DFT results

1. ScHfFeNi [P4mm]: DFT-r2SCAN Fermi-level density of states 0.47 per eV per atom
2. Fe$_3$MnZr$_4$ [P4/mmm, No. 123]: DFT-r2SCAN Fermi-level density of states 0.97 per eV per atom
3. Cr$_6$Mo$_2$V [C2/m, No. 12]: DFT-r2SCAN Fermi-level density of states 0.34 per eV per atom
4. PdNi$_3$Fe$_4$ [Pmma, No. 51]: DFT-r2SCAN Fermi-level density of states 0.60 per eV per atom
5. CuVGe$_2$ [P4/nmm, No. 129]: DFT-r2SCAN Fermi-level density of states 0.30 per eV per atom
6. CrGa2Al8 [C2/m]: DFT-r2SCAN Fermi-level density of states 0.34 per eV per atom
7. Ir$_2$RhLa$_6$ [C2/c, No. 15]: DFT-r2SCAN Fermi-level density of states 0.75 per eV per atom
8. Pt$_2$SrSi$_2$ [P4/nmm, No. 129]: DFT-r2SCAN Fermi-level density of states 0.41 per eV per atom
9. AuMn$_2$N [P2$_1$/m, No. 11]: DFT-r2SCAN Fermi-level density of states 0.34 per eV per atom
10. MnIn4SnSe8 [R3m]: r2SCAN+rVV10 Fermi-level density of states 0.078 per eV per atom
11. Hf$_4$Se$_5$S [C2/m, No. 12]: DFT-r2SCAN Fermi-level density of states 0.21 per eV per atom
12. FeCeGe$_3$ [I4mm, No. 107]: DFT-r2SCAN Fermi-level density of states 0.50 per eV per atom
13. Cr2RuRh [Cm]: DFT-r2SCAN Fermi-level density of states 0.72 per eV per atom
14. Cu$_2$Mg$_4$La [Cmmm, No. 65]: DFT-r2SCAN Fermi-level density of states 0.58 per eV per atom
15. AlGaMo [P1, No. 1]: DFT-r2SCAN Fermi-level density of states 0.27 per eV per atom
16. Ag12In3Sn [P4/mmm]: DFT-r2SCAN Fermi-level density of states 0.29 per eV per atom
17. Pt$_3$LaCa$_2$ [Cmmm, No. 65]: DFT-r2SCAN Fermi-level density of states 0.34 per eV per atom
18. Fe3Rh3Pd2 [Immm]: DFT-r2SCAN Fermi-level density of states 0.56 per eV per atom
19. In$_2$CoSc$_6$ [P$\bar{6}$2m, No. 189]: DFT-r2SCAN Fermi-level density of states 0.55 per eV per atom
20. Zn$_3$Rh$_3$Mn [R$\bar{3}$m, No. 166]: DFT-r2SCAN Fermi-level density of states 0.35 per eV per atom
21. Ga$_5$AgCo$_4$ [P4/mmm, No. 123]: DFT-r2SCAN Fermi-level density of states 0.29 per eV per atom
22. Ni$_{12}$La$_2$P$_5$ [P2$_1$/m, No. 11]: DFT-r2SCAN Fermi-level density of states 0.67 per eV per atom
23. Mo$_3$V$_2$Nb$_3$ [Immm, No. 71]: DFT-r2SCAN Fermi-level density of states 0.78 per eV per atom
24. NiBaSbH$_2$ [P6$_3$/mmc, No. 194]: DFT-r2SCAN Fermi-level density of states 0.32 per eV per atom